Computed values

Formula, Symmetry, Functional, Result
Ta5Au, Cmmm, r2SCAN, cell volume 212.7 Å³; number of formula units Z 2
Cs₂AuSb, "Cmcm, #63", r2SCAN+rVV10, cell volume (Z = 4) 650.7 Å³
Ag4Au2TaNbS8, P-4m2, PET-MAD-S 1.6 (machine-learned potential), cell volume (16 atoms) 437.7 Å³
D022-TiGa₃, "I4/mmm, #139", r2SCAN, cell volume 123.7 Å³; number of atoms in the cell 8; volume per atom 15.47 Å³
alpha-tungstic oxide, "P4/nmm, #129", r2SCAN, cell volume 112.1 Å³; number of atoms in the cell 8
AlBNAs, "P6̄m2, #187", PBE+D3(BJ), cell volume (4 atoms) 65.21 Å³
Fe₂As₂O₇, "P1, #1", r2SCAN+U, cell volume (Z = 1) 135.8 Å³
Ba₃PdP, "P2₁/c, #14", r2SCAN+rVV10, cell volume (Z = 4) 699.2 Å³; volume per atom 34.96 Å³
RbTlCuAuI₄, "C2, #5", PBEsol, cell volume (16 atoms) 593.3 Å³
CaLaCrSnO₆, "Pc, #7", r2SCAN+U, cell volume (20 atoms) 244.2 Å³; volume per atom 12.21 Å³
ZrTaN2, C2/m, PBEsol, cell volume 177.0 Å³; number of formula units Z 4; volume per atom 11.06 Å³
CuAu-ordered copper aluminium diselenide, -, r2SCAN, cell volume (4 atoms) 86.28 Å³; volume per atom 21.57 Å³
Hf₂TiVSe₈, "Pm, #6", PBE, cell volume 307.8 Å³; number of atoms in the cell 12
Mg₅Se₄S, "Cmc2₁, #36", HSEsol, cell volume 1004 Å³; number of formula units Z 4
TiP2O6F2, P-3, HSE06+D3, cell volume 143.7 Å³; number of formula units Z 1
t-zirconium oxide, -, SevenNet-l3i5 (machine-learned potential), cell volume 70.47 Å³; number of formula units Z 2
HfNi4Hg, F-43m, HSE06, cell volume (Z = 4) 317.1 Å³
stannic oxide, "P6₄22, #181", rigid-ion Morse (force field), cell volume 216.3 Å³; number of formula units Z 3
chalcopyrite AgInSe2, I-42d, TM, cell volume (Z = 4) 441.4 Å³
Rb₂MoCl₄Br₂, "I4/mmm, #139", HISS, cell volume 557.4 Å³; number of formula units Z 2
PbSrTi₂O₆, "P4/mmm, #123", r2SCAN, cell volume (10 atoms) 121.1 Å³
Na₂LaSe, "P4/nmm, #129", PBEsol, cell volume (8 atoms) 266.0 Å³
Lu3NiGa2Ge3, P-62m, r2SCAN, cell volume 165.2 Å³; number of atoms in the cell 9
NbWS₂Se₂, "Cm, #8", PBE+D3(BJ), cell volume (Z = 2) 227.4 Å³; volume per atom 18.95 Å³